Calculated properties

* GeF2 (#19), (010) slab, top layer a half layer of Ge, then F, F, F, F, 2 Ge and F: r2SCAN+rVV10 outer atoms move out from slab middle (Ge) -0.24 Å
* HgNdFrPoTe2 (#63): r2SCAN+rVV10 shear modulus 10.5 GPa, Young's modulus 26.8 GPa
* MoNbSe4 (#164): DFT (PBEsol) (remark: doubtful: it includes the strain energy of another functional's geometry) formation energy -0.79 eV/atom
* ZnSrBaTeO6 (#216): hybrid DFT (HSE06) calculated least direct gap 2.97 eV, calculated band gap with spin-orbit coupling 2.97 eV
* La2Pt4CuZn3 (P-4m2): DFT (r2SCAN) width of hyperbolic range 0.00 eV, mean interband ε2 from 800 to 2500 nm 43
* SmRh(111) [Pm-3m]/Li2Se(111) [Fm-3m] Schottky contact: r2SCAN+rVV10 with HSE06 band edges (remark: this method failed a lab check: a barrier's change between two metals on one substrate; 4f levels left out) electron barrier 0.94 eV, hole barrier 2.74 eV
* Ti4N3 (#139): DFT (r2SCAN) (remark: metallic, and in good metals electrons carry most of the heat) electronic thermal conductivity by Wiedemann Franz at 300 K 18 W/(m K), bulk over shear modulus 2.18, longitudinal sound speed 8.79 km/s, transverse sound speed 4.69 km/s, mean sound speed 5.24 km/s, Debye temperature 707 K, minimum lattice thermal conductivity 2.1 W/(m K)
* C29H28O4 (#82): r2SCAN+rVV10 electron density of states mass 9.4 m_e, effective density of conduction states at 300 K 7.2e+20 per cm³, distance to the next conduction band 0.16 eV, hole mass 14 m_e, hole density of states mass 13 m_e, effective density of valence states at 300 K 1.2e+21 per cm³
* ordered Sr0.5Ca0.5F2 (#123): optB88-vdW (remark: doubtful: it includes the strain energy of another functional's geometry) energy of mixing from CaF2 and SrF2 in the Fm-3m structure 17.35 meV/atom
* GaNi4La2Si (#164): DFT (r2SCAN) width of hyperbolic range 0.00 eV, mean interband ε2 from 800 to 2500 nm 27
* epsilon-TiH2 (I4/mmm): DFT (r2SCAN) formation energy -0.54 eV/atom; vs measured: formation enthalpy = -144.3 kJ/mol (298.15 K)
* ScRhSnAl4 (P4/mmm): HISS volume 17.6 Å³/atom
* SnTiS4 (#82), 1 + 1 superlattice: DFT (r2SCAN) hole mass (harmonic mean over directions) 0.942 m_e
* Pb3TeO6 (#148): DFT (r2SCAN) energy above hull 48 meV/atom, cohesive energy 3.99 eV/atom, density 8.26 g/cm³, formation energy with spin-orbit coupling -1.114 eV/atom
* Sn2SiF8 (#12): r2SCAN+rVV10 energy above hull 25 meV/atom, cohesive energy 4.60 eV/atom, density 4.18 g/cm³, formation energy with spin-orbit coupling -2.883 eV/atom
* PdV2 (#129): DFT (PBEsol) (remark: doubtful: two programs disagree under PBEsol) refractive index at 589 nm 3.548, extinction coefficient at 589 nm 4.339, refractive index at 193 nm 0.951